Computed values

Mo₃S₂SeTe₃ [Cm, #8], under an applied pressure of 6 GPa; rVV10; volume: 20.8 Å³/atom
TaCo₂Ni intermetallic [P4/mmm, #123], cell parameters taken from TaRh₂Ni; r2SCAN-L; magnetic moment: 0.22 μB/atom
Au₂Bi₂Sb (gold bismuth antimonide) [R3̄m, #166]; r2SCAN+rVV10; states at the Fermi level: 0.51 per eV per atom
C₁₅H₁₇IO₃ [P1̄, #2]; r2SCAN+rVV10; electron mass (at 16° from the normal to the bc plane): 5.4 m_e; electron mass (at 17° from b): 16 m_e; electron mass (at 7° from the normal to the ab plane): 23 m_e